tetragonal ZnPt₆W in P4/mmm
functional: r2SCAN
volume of the conventional unit cell: 120.3 Å³
number of atoms in the cell: 8
volume per atom: 15.04 Å³

rhombohedral RhLa₂Te in R3̄m
functional: HSE06
unit cell volume (hexagonal axes): 361.0 Å³
number of atoms in the cell: 12

orthorhombic Pd₄CsTe₂ in Cmmm
functional: r2SCAN
unit cell volume (Z = 2): 356.0 Å³
volume per atom: 25.43 Å³

hexagonal Ni₂PrSi₃ in P6/mmm
functional: PET-OMat-S (machine-learned potential)
unit cell volume: 89.30 Å³
number of formula units Z: 1

triclinic Os₂Sb₂TeS in P1̄
functional: MACE-MPA-0+D3(BJ) (machine-learned potential)
unit cell volume: 242.7 Å³
number of atoms in the cell: 12

monoclinic SnMgLi₂Se₃S in Pc
functional: r2SCAN
conventional cell volume: 398.7 Å³
number of atoms in the cell: 16

tetragonal Ca₂SeO in P4/mmm
functional: LDA
unit cell volume: 78.52 Å³
number of formula units Z: 1
volume per atom: 19.63 Å³

hexagonal In₉Ru₂Ba in P6/mmm
functional: r2SCAN
unit cell volume (Z = 1): 295.3 Å³